DFT results

NbSi (Cmcm) | DFT-r2SCAN | unit cell volume (Z = 4): 122.7 Å³
Ca₂TiO₃ (Immm, orthorhombic) | DFT-r2SCAN | cell volume (12 atoms): 159.2 Å³
BaNiGa (P-6m2, hexagonal) | DFT (LDA) | unit-cell volume (3 atoms): 69.66 Å³ | volume per atom: 23.22 Å³
ScAlN2 (P3m1) | DFT-PBE | cell volume V: 120.0 Å³ | number of atoms in the cell: 12